Calculated properties

r²SCAN gives Ni5 Si1 (#189) a cell volume V of 62.38 Å³, a number of formula units Z of 1 and a volume per atom of 10.40 Å³.
MACE-MPA-0 (machine-learned potential) predicts that Co4 Er1 Si1 (#187) has a cell volume V (6 atoms) of 81.83 Å³.
r²SCAN predicts that Mo1 V4 Zr1 (#216) has a cell volume V (Z = 4) of 365.8 Å³.
PBE predicts that As1 Cr1 Pt5 (#123) has a cell volume V (Z = 1) of 112.5 Å³ and a volume per atom of 16.07 Å³.
LAK gives Ca3 O2 Se1 (#164) a cell volume V (Z = 1) of 106.2 Å³.
r2SCAN+rVV10 predicts that Pt3 Se2 (#14) has a cell volume V (60 atoms) of 1091 Å³.
r2SCANh predicts that As3 Bi1 Cd2 Sn2 (#5) has a cell volume V of 484.1 Å³ and a number of formula units Z of 2.
MACE-MPA-0 (machine-learned potential) gives O5 S1 Y4 (#18) a cell volume V (20 atoms) of 323.7 Å³.
Stillinger-Weber (force field) predicts that HgZnS2 (R3m) has a cell volume V (hexagonal axes) of 267.8 Å³ and a number of atoms in the cell of 12.
r²SCAN predicts that Cd1 Ga1 Sb1 Te1 (#160) has a cell volume V (hexagonal axes) of 382.3 Å³, a number of atoms in the cell of 12 and a volume per atom of 31.86 Å³.
HSE06 gives Al3 As2 In4 Sb5 (#160) a cell volume V (hexagonal axes, 42 atoms) of 1287 Å³.
r²SCAN predicts that Co1 Mo1 Pt2 (#59) has a cell volume V (Z = 2) of 113.7 Å³ and a volume per atom of 14.21 Å³.
r2SCAN+D4 predicts that gallium monosulfide (#225) has a cell volume V of 139.8 Å³, a number of atoms in the cell of 8 and a volume per atom of 17.48 Å³.
PBEsol predicts that Ba1 O6 Sn2 Ti1 (#99) has a cell volume V of 131.2 Å³ and a number of atoms in the cell of 10.
r²SCAN predicts that Al2 Ga2 In1 Sb5 (#8) has a cell volume V of 606.5 Å³ and a number of formula units Z of 2.
optB88-vdW gives LiSbTe2 (P-3m1) a cell volume V of 118.5 Å³ and a number of formula units Z of 1.
PET-OMAD-S (machine-learned potential) gives Mo2PdIr5 (Amm2) a cell volume V of 227.9 Å³ and a number of formula units Z of 2.
r²SCAN gives Ge4 Ru3 Si1 (#156) a cell volume V of 141.4 Å³ and a number of atoms in the cell of 8.
r²SCAN predicts that Nb3 Os1 (#123) has a cell volume V of 67.12 Å³, a number of formula units Z of 1 and a volume per atom of 16.78 Å³.
PET-OMAD-S (machine-learned potential) gives Cd3 S1 Se2 (#9) a cell volume V of 646.7 Å³ and a number of formula units Z of 4.
HSE06 gives Al1 P1 S1 Se3 (#1) a cell volume V of 156.8 Å³ and a number of atoms in the cell of 6.
HSE06 gives calcium fluosilicate (#148) a cell volume V (hexagonal axes, Z = 3) of 363.6 Å³.
HSE06 predicts that ordered MgSnSb₁.₈₇₅As₀.₁₂₅ (#5) has a cell volume V (64 atoms) of 2186 Å³.
r²SCAN gives MgCu (P63/mmc) a cell volume V (12 atoms) of 185.3 Å³.
PBEsol predicts that Cu1 I5 Tl4 (#87) has a cell volume V (20 atoms) of 715.2 Å³.
PBEsol predicts that Ni2 Sc1 Si2 (#139) has a cell volume V (Z = 2) of 135.7 Å³.
r2SCAN+rVV10 predicts that Pb3 Si1 Te4 (#221) has a cell volume V (8 atoms) of 257.1 Å³ and a volume per atom of 32.14 Å³.
PBE gives Hf3 O8 Sn1 (#71) a cell volume V of 307.4 Å³, a number of atoms in the cell of 24 and a volume per atom of 12.81 Å³.
PBEsol gives Ti4N3 (I4/mmm) a cell volume V (Z = 2) of 147.5 Å³.
PBEsol predicts that Fe1 Ni2 Rh1 (#139) has a cell volume V (Z = 2) of 92.62 Å³ and a volume per atom of 11.58 Å³.
r²SCAN gives Ca1 In2 Zn2 (#139) a cell volume V of 223.0 Å³ and a number of formula units Z of 2.
LDA predicts that Si5GeSb8 (Cc) has a cell volume V of 1596 Å³, a number of atoms in the cell of 56 and a volume per atom of 28.50 Å³.